{"formula": "triclinic AsP7", "sg": "P1", "xc": "r²SCAN+D3(BJ)", "unit cell volume (Z = 1) [Å³]": 159.7, "volume per atom [Å³]": 19.96}
{"formula": "Ti2Co2Pt", "sg": "Cmcm", "xc": "r²SCAN", "unit cell volume [Å³]": 271.4, "number of formula units Z": 4}
{"formula": "1T-PdSe2", "xc": "PBEsol", "unit cell volume (Z = 1) [Å³]": 57.51}
{"formula": "Na3AsS4", "sg": "I-43m", "xc": "revTPSS", "unit cell volume (Z = 2) [Å³]": 351.0}
{"formula": "ReW3Se7Te", "sg": "P3m1", "xc": "rVV10", "unit cell volume (12 atoms) [Å³]": 261.8}
{"formula": "TaTe2H", "sg": "R3m", "xc": "optB88-vdW", "unit cell volume (hexagonal axes, 12 atoms) [Å³]": 255.0}
{"formula": "NbSi2", "sg": "P21/m", "xc": "r²SCAN", "unit cell volume (6 atoms) [Å³]": 89.94, "volume per atom [Å³]": 14.99}
{"formula": "orthorhombic Ba2GeO3", "sg": "Pnma", "xc": "r²SCAN", "unit cell volume [Å³]": 442.1, "number of atoms in the cell": 24}
{"formula": "Lu2Si2O7", "sg": "C2/m", "xc": "r²SCAN", "unit cell volume [Å³]": 275.8, "number of atoms in the cell": 22, "volume per atom [Å³]": 12.54}
{"formula": "monoclinic Ag3Rb2KO6", "sg": "P2/m", "xc": "SevenNet-l3i5 (machine-learned potential)", "unit cell volume [Å³]": 218.8, "number of atoms in the cell": 12}
{"formula": "orthorhombic Rh3Ni3Sc2B4", "sg": "Cmmm", "xc": "r²SCAN-L", "unit cell volume [Å³]": 280.3, "number of atoms in the cell": 24}
{"formula": "hexagonal ZnKP", "sg": "P63/mmc", "xc": "r²SCAN", "unit cell volume (6 atoms) [Å³]": 144.8}
{"formula": "tetragonal HfMgO3", "sg": "I4/mcm", "xc": "rVV10", "unit cell volume [Å³]": 250.8, "number of formula units Z": 4}
{"formula": "tetragonal InPdNi2", "sg": "P4/mmm", "xc": "HSE12s", "remark": "doubtful", "unit cell volume [Å³]": 60.72, "number of atoms in the cell": 4}
{"formula": "LaZrCo2Si2", "sg": "P-3m1", "xc": "PBEsol", "unit cell volume [Å³]": 103.3, "number of atoms in the cell": 6, "volume per atom [Å³]": 17.21}
{"formula": "tetragonal Fe2MgGe2", "sg": "I4/mmm", "xc": "PBE", "unit cell volume (10 atoms) [Å³]": 155.5, "volume per atom [Å³]": 15.55}
{"formula": "Zn3PAs", "sg": "P-6m2", "xc": "PBEsol", "unit cell volume [Å³]": 97.48, "number of atoms in the cell": 5}
{"formula": "tetragonal AlTlF4", "sg": "P4/mmm", "xc": "r²SCAN", "unit cell volume (Z = 1) [Å³]": 83.59}
{"formula": "Mn3FeSi4", "sg": "R3", "xc": "r²SCAN", "unit cell volume (hexagonal axes, 24 atoms) [Å³]": 278.4}
{"formula": "rhombohedral NiCo3Fe3", "sg": "R3m", "xc": "MEAM (force field)", "unit cell volume (hexagonal axes) [Å³]": 239.0, "number of atoms in the cell": 21}
{"formula": "NiCaSi2O6 clinopyroxene", "xc": "rigid-ion Morse (force field)", "unit cell volume [Å³]": 446.2, "number of atoms in the cell": 40}
{"formula": "orthorhombic Pd2Au", "sg": "Immm", "xc": "EAM (force field)", "unit cell volume (Z = 2) [Å³]": 92.75}
{"formula": "trigonal Al6NP3Sb2", "sg": "P3m1", "xc": "PET-OMAD-S (machine-learned potential)", "unit cell volume [Å³]": 253.4, "number of formula units Z": 1}
{"formula": "Ba2CoMnO5", "sg": "P4/mmm", "xc": "PBE", "unit cell volume [Å³]": 126.4, "number of formula units Z": 1}
{"formula": "orthorhombic GeTe", "sg": "Pnma", "xc": "r²SCAN+D4", "unit cell volume [Å³]": 229.6, "number of atoms in the cell": 8}
{"formula": "monoclinic ordered CuAl0.5Ga0.5I4", "sg": "C2", "xc": "BEEF-vdW", "unit cell volume (24 atoms) [Å³]": 986.0}
{"formula": "monoclinic ZnNa2Ge2S6", "sg": "Cc", "xc": "AM05", "remark": "it relaxed far from the starting structure", "unit cell volume [Å³]": 1057, "number of formula units Z": 4}
{"formula": "tetragonal PbLiNaGeS4", "sg": "I-4", "xc": "PBE0", "unit cell volume (Z = 2) [Å³]": 353.4}
{"formula": "La2Pd3ZnSb4", "sg": "P-4m2", "xc": "MACE-MPA-0 (machine-learned potential)", "unit cell volume (10 atoms) [Å³]": 234.5}
{"formula": "trigonal Mg2O", "sg": "P-3m1", "xc": "r²SCAN", "unit cell volume (78 atoms) [Å³]": 1044}
{"formula": "tetragonal ordered Si0.5Ge0.5", "sg": "P-4m2", "xc": "optPBE-vdW", "unit cell volume [Å³]": 177.1, "number of atoms in the cell": 8, "volume per atom [Å³]": 22.14}
{"formula": "tetragonal Ni2Co5Mn", "sg": "I4/mmm", "xc": "r²SCAN", "unit cell volume [Å³]": 177.5, "number of atoms in the cell": 16}